Simulation summary

MgNiFeO(PO4)2 (Pnma)
functional: r2SCAN+U
number of 2p electrons per oxygen atom in filled states: 5.1
DOS-weighted average of E − E_VBM over occupied O 2p states: -3.31 eV

Mn3CoSi (P2_13, No. 198)
functional: DFT (r2SCAN)
number of 3d electrons per manganese atom in filled states: 5.7
barycentre of the filled part of the Mn 3d band referenced to the Fermi energy: -3.07 eV
number of 3d electrons per cobalt atom in filled states: 8.0
barycentre of the filled part of the Co 3d band referenced to the Fermi energy: -2.15 eV
number of 3p electrons per silicon atom in filled states: 3.4
barycentre of the filled part of the Si 3p band referenced to the Fermi energy: -4.52 eV

PbYCuS3 (Pnma)
functional: DFT (r2SCAN)
number of 6s electrons per lead atom in filled states: 2.0
DOS-weighted average of E − E_VBM over occupied Pb 6s states: -7.47 eV
number of 6p electrons per lead atom in filled states: 1.4
number of 4d electrons per yttrium atom in filled states: 1.9
number of 3d electrons per copper atom in filled states: 9.7
DOS-weighted average of E − E_VBM over occupied Cu 3d states: -1.86 eV

K(IF5)2(HF2) (I4/mcm, No. 140)
functional: DFT (r2SCAN)
number of 2p electrons per fluorine atom in filled states: 5.5
DOS-weighted average of E − E_VBM over occupied F 2p states: -2.71 eV

C4H20FO4P (I4_1/a, No. 88)
functional: r2SCAN+rVV10
number of 2p electrons per oxygen atom in filled states: 5.1
DOS-weighted average of E − E_VBM over occupied O 2p states: -2.20 eV
number of 2p electrons per fluorine atom in filled states: 5.7
DOS-weighted average of E − E_VBM over occupied F 2p states: -1.01 eV

NaAg5F8 (C2)
functional: DFT (r2SCAN)
number of 4d electrons per silver atom in filled states: 9.7
DOS-weighted average of E − E_VBM over occupied Ag 4d states: -1.64 eV
number of 2p electrons per fluorine atom in filled states: 5.7
DOS-weighted average of E − E_VBM over occupied F 2p states: -3.59 eV

C6H16Cl2N4O10 (P21/c)
functional: r2SCAN+rVV10
number of 2p electrons per nitrogen atom in filled states: 3.9
DOS-weighted average of E − E_VBM over occupied N 2p states: -6.57 eV
number of 3p electrons per chlorine atom in filled states: 1.4
DOS-weighted average of E − E_VBM over occupied Cl 3p states: -8.28 eV

Hf2Rh5Sn (Pbam, No. 55)
functional: DFT (r2SCAN)
number of 5d electrons per hafnium atom in filled states: 2.8
barycentre of the filled part of the Hf 5d band referenced to the Fermi energy: -3.16 eV
number of 4d electrons per rhodium atom in filled states: 8.3
barycentre of the filled part of the Rh 4d band referenced to the Fermi energy: -2.65 eV
number of 5s electrons per tin atom in filled states: 1.2
barycentre of the filled part of the Sn 5s band referenced to the Fermi energy: -8.75 eV

YAg3Al2 (Cmmm, No. 65)
functional: DFT (r2SCAN)
number of 4d electrons per yttrium atom in filled states: 2.1
barycentre of the filled part of the Y 4d band referenced to the Fermi energy: -2.12 eV
number of 4d electrons per silver atom in filled states: 9.7
barycentre of the filled part of the Ag 4d band referenced to the Fermi energy: -5.55 eV
number of 3p electrons per aluminum atom in filled states: 2.7
barycentre of the filled part of the Al 3p band referenced to the Fermi energy: -3.18 eV

Gd4CoI5 (P-1)
functional: r2SCAN+rVV10
number of 5d electrons per gadolinium atom in filled states: 2.2
barycentre of the filled part of the Gd 5d band referenced to the Fermi energy: -2.66 eV
number of 4f electrons per gadolinium atom in filled states: 7.1
barycentre of the filled part of the Gd 4f band referenced to the Fermi energy: -5.90 eV
number of 3d electrons per cobalt atom in filled states: 7.8
barycentre of the filled part of the Co 3d band referenced to the Fermi energy: -2.09 eV

Ag2GaAl6 (Immm, No. 71)
functional: DFT (r2SCAN)
number of 4d electrons per silver atom in filled states: 9.7
barycentre of the filled part of the Ag 4d band referenced to the Fermi energy: -5.94 eV
number of 4s electrons per gallium atom in filled states: 1.2
barycentre of the filled part of the Ga 4s band referenced to the Fermi energy: -5.76 eV
number of 4p electrons per gallium atom in filled states: 2.1
barycentre of the filled part of the Ga 4p band referenced to the Fermi energy: -4.49 eV

Ac2SiBr2 (P-3m1, No. 164)
functional: r2SCAN+rVV10
number of 6d electrons per actinium atom in filled states: 1.8
number of 5f electrons per actinium atom in filled states: 0.3
DOS-weighted average of E − E_VBM over occupied Ac 5f states: -2.26 eV
number of 3p electrons per silicon atom in filled states: 3.2
DOS-weighted average of E − E_VBM over occupied Si 3p states: -0.53 eV
number of 4p electrons per bromine atom in filled states: 5.3

C12H17BO4S (P-1, No. 2)
functional: r2SCAN+rVV10
number of 2p electrons per carbon atom in filled states: 2.8
DOS-weighted average of E − E_VBM over occupied C 2p states: -5.04 eV
number of 1s electrons per hydrogen atom in filled states: 0.7
DOS-weighted average of E − E_VBM over occupied H 1s states: -5.09 eV
number of 2p electrons per boron atom in filled states: 1.3
DOS-weighted average of E − E_VBM over occupied B 2p states: -5.16 eV

YAuAl (Pnma)
functional: DFT (r2SCAN)
number of 4d electrons per yttrium atom in filled states: 2.1
barycentre of the filled part of the Y 4d band referenced to the Fermi energy: -2.44 eV
number of 5d electrons per gold atom in filled states: 9.5
barycentre of the filled part of the Au 5d band referenced to the Fermi energy: -5.41 eV
number of 3p electrons per aluminum atom in filled states: 2.5
barycentre of the filled part of the Al 3p band referenced to the Fermi energy: -2.65 eV

LaY2Pt2AgIn3 (Amm2)
functional: DFT (r2SCAN)
number of 5p electrons per indium atom in filled states: 2.3
barycentre of the filled part of the In 5p band referenced to the Fermi energy: -2.46 eV

Sr4SiP4 (P-43n, No. 218)
functional: r2SCAN+rVV10
number of 3p electrons per silicon atom in filled states: 2.5
number of 3p electrons per phosphorus atom in filled states: 4.6
DOS-weighted average of E − E_VBM over occupied P 3p states: -1.38 eV

Rb2NaLi2ReO6 (C2/m, No. 12)
functional: DFT (r2SCAN)
number of 4p electrons per rubidium atom in filled states: 5.9
DOS-weighted average of E − E_VBM over occupied Rb 4p states: -9.47 eV
number of 5d electrons per rhenium atom in filled states: 3.8
DOS-weighted average of E − E_VBM over occupied Re 5d states: -4.59 eV
number of 2p electrons per oxygen atom in filled states: 5.0
DOS-weighted average of E − E_VBM over occupied O 2p states: -1.87 eV

Sc2MgCSb (P4/mmm, No. 123)
functional: DFT (r2SCAN)
number of 3d electrons per scandium atom in filled states: 1.9
barycentre of the filled part of the Sc 3d band referenced to the Fermi energy: -2.95 eV
number of 2p electrons per carbon atom in filled states: 3.8
barycentre of the filled part of the C 2p band referenced to the Fermi energy: -3.12 eV
number of 5s electrons per antimony atom in filled states: 1.6
barycentre of the filled part of the Sb 5s band referenced to the Fermi energy: -10.56 eV

Y2MgFe2 (P4/mbm, No. 127)
functional: DFT (r2SCAN)
number of 4d electrons per yttrium atom in filled states: 2.4
barycentre of the filled part of the Y 4d band referenced to the Fermi energy: -1.72 eV
number of 3d electrons per iron atom in filled states: 6.8
barycentre of the filled part of the Fe 3d band referenced to the Fermi energy: -2.43 eV

Cs2LaCuCl6 (Fm-3m)
functional: r2SCAN+rVV10
number of 5p electrons per cesium atom in filled states: 6.0
DOS-weighted average of E − E_VBM over occupied Cs 5p states: -8.70 eV
number of 5d electrons per lanthanum atom in filled states: 1.7
number of 4f electrons per lanthanum atom in filled states: 0.2
DOS-weighted average of E − E_VBM over occupied La 4f states: -3.25 eV
number of 3d electrons per copper atom in filled states: 9.9

Ba2HfIrO6 (R-3m)
functional: DFT (r2SCAN)
number of 2p electrons per oxygen atom in filled states: 5.0
barycentre of the filled part of the O 2p band referenced to the Fermi energy: -3.80 eV

Sc2Ti2SbAs (I4mm, No. 107)
functional: DFT (r2SCAN)
number of 5p electrons per antimony atom in filled states: 3.9
barycentre of the filled part of the Sb 5p band referenced to the Fermi energy: -3.56 eV
number of 4s electrons per arsenic atom in filled states: 1.6
barycentre of the filled part of the As 4s band referenced to the Fermi energy: -11.71 eV
number of 4p electrons per arsenic atom in filled states: 4.0
barycentre of the filled part of the As 4p band referenced to the Fermi energy: -3.76 eV

Sr2PdAu4Ga3 (P-4m2, No. 115)
functional: DFT (r2SCAN)
number of 4p electrons per gallium atom in filled states: 2.5
barycentre of the filled part of the Ga 4p band referenced to the Fermi energy: -3.02 eV

SrCuCrTe3 (P2_1/m, No. 11)
functional: r2SCAN+rVV10
number of 5p electrons per tellurium atom in filled states: 4.8
DOS-weighted average of E − E_VBM over occupied Te 5p states: -3.27 eV

Fe2Ni6Ge (C2/m)
functional: DFT (r2SCAN)
number of 4p electrons per germanium atom in filled states: 3.4
barycentre of the filled part of the Ge 4p band referenced to the Fermi energy: -4.95 eV

V3W2Mo3 (Immm, No. 71)
functional: DFT (r2SCAN)
number of 3d electrons per vanadium atom in filled states: 3.9
barycentre of the filled part of the V 3d band referenced to the Fermi energy: -1.57 eV
number of 5d electrons per tungsten atom in filled states: 4.9
barycentre of the filled part of the W 5d band referenced to the Fermi energy: -2.54 eV
number of 4d electrons per molybdenum atom in filled states: 5.3
barycentre of the filled part of the Mo 4d band referenced to the Fermi energy: -2.55 eV

Ca2PmTaO6 (Pc, No. 7)
functional: DFT (r2SCAN)
number of 5d electrons per promethium atom in filled states: 1.2
DOS-weighted average of E − E_VBM over occupied Pm 5d states: -2.22 eV
number of 5d electrons per tantalum atom in filled states: 2.3
DOS-weighted average of E − E_VBM over occupied Ta 5d states: -3.15 eV
number of 2p electrons per oxygen atom in filled states: 5.1
DOS-weighted average of E − E_VBM over occupied O 2p states: -1.59 eV

CeFe3B2 (Cmmm, No. 65)
functional: DFT (r2SCAN)
number of 5d electrons per cerium atom in filled states: 2.7
barycentre of the filled part of the Ce 5d band referenced to the Fermi energy: -2.88 eV
number of 4f electrons per cerium atom in filled states: 1.1
barycentre of the filled part of the Ce 4f band referenced to the Fermi energy: -0.99 eV
number of 3d electrons per iron atom in filled states: 6.7
barycentre of the filled part of the Fe 3d band referenced to the Fermi energy: -2.44 eV

Sc2MnSnC (P4/mmm, No. 123)
functional: DFT (r2SCAN)
number of 5p electrons per tin atom in filled states: 3.4
barycentre of the filled part of the Sn 5p band referenced to the Fermi energy: -2.75 eV
number of 2p electrons per carbon atom in filled states: 3.6
barycentre of the filled part of the C 2p band referenced to the Fermi energy: -3.24 eV

ScRh2PtB (P4/mmm, No. 123)
functional: DFT (r2SCAN)
number of 3d electrons per scandium atom in filled states: 1.6
barycentre of the filled part of the Sc 3d band referenced to the Fermi energy: -3.02 eV
number of 4d electrons per rhodium atom in filled states: 8.4
barycentre of the filled part of the Rh 4d band referenced to the Fermi energy: -2.90 eV
number of 5d electrons per platinum atom in filled states: 8.9
barycentre of the filled part of the Pt 5d band referenced to the Fermi energy: -4.31 eV

Zr6RuCu5 (Cmmm, No. 65)
functional: DFT (r2SCAN)
number of 4d electrons per zirconium atom in filled states: 3.2
barycentre of the filled part of the Zr 4d band referenced to the Fermi energy: -2.10 eV
number of 4d electrons per ruthenium atom in filled states: 7.4
barycentre of the filled part of the Ru 4d band referenced to the Fermi energy: -2.66 eV
number of 3d electrons per copper atom in filled states: 9.6
barycentre of the filled part of the Cu 3d band referenced to the Fermi energy: -3.34 eV

C16H11N5S2 (P-1, No. 2)
functional: r2SCAN+rVV10
number of 3p electrons per sulfur atom in filled states: 3.7
DOS-weighted average of E − E_VBM over occupied S 3p states: -3.78 eV